Simulation summary

HfOS (P2_13)
functional: optB88-vdW
unit cell volume (Z = 4): 184.8 Å³

KB2BiO6 (P-1)
functional: DFT-HSE06
cell volume: 135.1 Å³
number of formula units Z: 1

ZrCoGa (P-62m)
functional: DFT-PBEsol
volume of the conventional unit cell (9 atoms): 135.6 Å³
volume per atom: 15.06 Å³

Cs3K2OsO6 (C2/m)
functional: DFT-r2SCAN
conventional cell volume (24 atoms): 467.3 Å³

Co2PtSb (I-4m2)
functional: DFT-r2SCAN
cell volume V: 114.6 Å³
number of formula units Z: 2

TiRhGe (F-43m)
functional: DFT-r2SCAN
cell volume: 204.2 Å³
number of formula units Z: 4

ernstburkeite (C2H30MgO18S2)
functional: r2SCAN+rVV10
unit cell volume (hexagonal axes, 159 atoms): 1482 Å³

NiO2 (P42/mnm)
functional: DFT-r2SCAN
volume of the unit cell: 52.02 Å³
number of atoms in the cell: 6
volume per atom: 8.670 Å³

In3GaSe4 (I-42m)
functional: PET-OMat-S (machine-learned potential)
unit cell volume: 446.6 Å³
number of formula units Z: 2
volume per atom: 27.91 Å³

Mo2N (P6_3/mmc)
functional: DFT-r2SCAN
unit cell volume (Z = 2): 72.12 Å³

TaSiC2 (P-6m2)
functional: DFT-r2SCAN
volume of the unit cell: 47.16 Å³
number of atoms in the cell: 4
volume per atom: 11.79 Å³

ordered CoS0.5Se0.5 (I-42d)
functional: DFT-r2SCAN
unit cell volume (16 atoms): 259.8 Å³

CdMg3S2Te2 (Pm)
functional: DFT-r2SCAN
unit cell volume: 227.6 Å³
number of atoms in the cell: 8

CuAl2O4 spinel
functional: MACE-MPA-0 (machine-learned potential)
unit-cell volume: 545.5 Å³
number of formula units Z: 8

Co2ZrSi2 (I4/mmm)
functional: PET-OMAD-S (machine-learned potential)
conventional cell volume (Z = 2): 131.4 Å³
volume per atom: 13.14 Å³

BaLa2ZnS5 (I4/mcm)
functional: DFT-HSE06
volume of the unit cell: 873.7 Å³
number of atoms in the cell: 36

AgRh3Ni3Pt2 (Cm)
functional: DFT-HSE06
volume of the conventional unit cell: 252.6 Å³
number of atoms in the cell: 18

Ni3In (I4/mmm)
functional: DFT-r2SCAN
cell volume (8 atoms): 101.1 Å³
volume per atom: 12.64 Å³

Os6Be4Si5 (Fmmm)
functional: DFT-r2SCAN
cell volume (Z = 4): 705.0 Å³

LaHgS2 (Pmma)
functional: MACE-MPA-0 (machine-learned potential)
unit cell volume: 202.1 Å³
number of formula units Z: 2
volume per atom: 25.26 Å³

Pb2GeMgTe4 (Cmmm)
functional: DFT-r2SCAN
cell volume (Z = 2): 499.5 Å³

SrCu2Sb2 (P4/nmm)
functional: MACE-MPA-0 (machine-learned potential)
unit cell volume (Z = 2): 229.9 Å³

MoRh6Ga (P4/mmm)
functional: PET-OMAD-S (machine-learned potential)
volume of the unit cell: 109.2 Å³
number of formula units Z: 1

Cu2CrS4 (I-42m)
functional: r2SCAN+rVV10
cell volume V (Z = 2): 270.7 Å³